Computed values

- KAlO2 [Fd-3m]: CHGNet 0.3.0 (machine-learned potential) unit-cell volume 524.9 Å³, number of atoms in the cell 32
- NbZr11K2Te8 [Cmmm]: r²SCAN unit-cell volume 1262 Å³, number of formula units Z 2
- ReVSi4 [P6_422]: r²SCAN unit-cell volume (Z = 3) 227.0 Å³, volume per atom 12.61 Å³
- NbRbO3 [P4mm]: r2SCAN+rVV10 unit-cell volume (5 atoms) 67.85 Å³
- AlScYAg [F-43m]: r²SCAN unit-cell volume 352.6 Å³, number of atoms in the cell 16
- ZnTe [F-43m]: PET-OMAD-S (machine-learned potential) unit-cell volume 224.1 Å³, number of formula units Z 4
- HfRb2F6 [P-3m1]: PET-MAD-S 1.6 (machine-learned potential) unit-cell volume 153.0 Å³, number of formula units Z 1
- IrMo [Cmmm]: PBEsol unit-cell volume 117.6 Å³, number of atoms in the cell 8
- orthorhombic SnWO4: HSE06 unit-cell volume (Z = 4) 332.5 Å³
- CdAu2GeSe2Te2 [Fmm2]: PBEsol unit-cell volume 901.5 Å³, number of atoms in the cell 32, volume per atom 28.17 Å³
- NiZr2Si2 [Immm]: MACE-MPA-0 (machine-learned potential) unit-cell volume (10 atoms) 160.5 Å³, volume per atom 16.05 Å³
- Bi3Mg4K [R-3m]: HSE06 unit-cell volume (hexagonal axes, 24 atoms) 775.8 Å³, volume per atom 32.33 Å³
- Al2Pu [P6/mmm]: r²SCAN (remark: not the ground state; doubtful: it relaxed to a cell whose proportions differ from the given one's by over 8%) unit-cell volume 61.23 Å³, number of formula units Z 1
- Cd5CaAs4 [P-3m1]: r²SCAN unit-cell volume 237.2 Å³, number of atoms in the cell 10, volume per atom 23.72 Å³
- InIr5 [P-62m]: r²SCAN unit-cell volume (6 atoms) 91.43 Å³
- Tb11CdAuGe8Si3O42 [P-3m1]: r²SCAN unit-cell volume (66 atoms) 729.3 Å³
- Sn2ZnCo [P-3m1]: PBEsol unit-cell volume 73.52 Å³, number of formula units Z 1, volume per atom 18.38 Å³
- Al2Pt3Sc [P4/mmm]: PBEsol unit-cell volume 91.56 Å³, number of atoms in the cell 6, volume per atom 15.26 Å³
- MoTaGe2Si2 [C2/m]: HSE06 unit-cell volume (12 atoms) 175.7 Å³, volume per atom 14.64 Å³
- HfZr2GeS8 [Pmm2]: PBEsol unit-cell volume (Z = 1) 233.4 Å³
- cubic perovskite CaHfO3 [Pm-3m]: PET-MAD-S 1.6 (machine-learned potential) unit-cell volume (Z = 1) 67.76 Å³
- ZrNbAl [I4/mmm]: HSE06 unit-cell volume (Z = 4) 231.4 Å³
- AuAgSe [Cmcm]: optB88-vdW (remark: doubtful: it relaxed to a cell whose proportions differ from the given one's by over 8%) unit-cell volume 265.2 Å³, number of atoms in the cell 12
- Al2BeLi [Cmcm]: r²SCAN unit-cell volume (Z = 4) 240.0 Å³